First-principles data

## Co5Ag2Cu in P3m1
LDA (VWN) results
remark: another spin order may be lower
total magnetic moment per formula unit: 7.88 μB

## Cu$_{2}$SnO$_{4}$ in Fd-3m
GGA-PBE results
total magnetic moment: 0.00 μB/formula unit

## Ti5Ge3 in P63/mcm
B3LYP results
total spin moment: 0.00 μB per formula unit

## MnPtZn in Pnma
r²SCAN results
magnetic moment: 0.00 μB/formula unit